Computed values

Within r2SCAN meta-GGA, B_i in N1 Ti1 Zr1 (Pmmn, orthorhombic) is found to have a binding energy for single-B insertion of 1.10 eV, a volume change on inserting one B atom of 5.7 Å^3 and a change in total cell magnetisation on addition of one boron atom of 0.00 μ_B. Within r2SCAN meta-GGA, B_i in C3 N2 Zr8 (C2/m, monoclinic) is found to have a binding energy for single-B insertion of 1.19 eV, a volume change on inserting one B atom of 4.5 Å^3 and a change in total cell magnetisation on addition of one boron atom of 0.00 μ_B. Within DFT (PBEsol), interstitial B in Hf12ZrN7 (R-3) is found to have a binding energy for single-B insertion of 1.63 eV, a volume change on inserting one B atom of 5.6 Å^3 and a change in total cell magnetisation on addition of one boron atom of 0.00 μ_B.